{"compound": "K3Ta2BiO9", "space_group": "P-3m1", "system": "+2.25% biaxial strain in the (0001) plane", "method": "MACE-MPA-0 (machine-learned potential)", "wavenumber of the lowest-lying optical phonon at the Brillouin zone centre (negative if imaginary) [cm-1]": 92.48}
{"compound": "P21/m MoTe2(001) on Fm-3m ScSb(100)", "method": "r²SCAN+rVV10", "work of separation (WoS) [J m⁻²]": 0.36, "minimum distance across the interface d_min [Å]": 3.11, "work function of MoTe2 minus that of ScSb [eV]": 0.35}
{"compound": "VSb2O5", "space_group": "Pnma", "method": "r²SCAN+U", "normalized volume derivative of the magnetic moment, (V/M)(dM/dV)": 0.10, "inverse volume compressibility [GPa]": 23.7}
{"compound": "ScRu2GaC", "space_group": "Cmcm", "method": "r2SCAN meta-GGA", "free-carrier plasma energy without interband screening [eV]": 3.55, "minimum principal-axis bare plasma energy ħω_p,min [eV]": 3.35, "ħω of the lowest plasmon [eV]": 19.66, "solar absorptance of an opaque sample [%]": 45, "T_lum (film thickness 10 nm) [%]": 20, "width of the energy range where the principal components of Re ε differ in sign [eV]": 0.00}
{"compound": "CuGaHfSe3", "space_group": "Cmcm", "method": "r2SCAN meta-GGA", "effective mass of electrons along the crystallographic a axis [m_0]": 0.20, "electron effective mass along the c axis [m_0]": 2.9, "electron effective mass along [010] [m_0]": 3.6}
{"compound": "RhPdPt2", "space_group": "R-3m", "method": "r2SCAN meta-GGA", "ρλ figure of merit along the worst transport axis [×10⁻¹⁶ Ω m²]": 8.85, "spin polarisation of the current [%]": -7}
{"compound": "CaPdAl9", "space_group": "P63/mmc", "method": "r2SCAN meta-GGA", "calculated Eg [eV]": 0.00}
{"compound": "PbZrO4", "space_group": "P2/c", "method": "r²SCAN+rVV10", "calculated Eg [eV]": 2.33}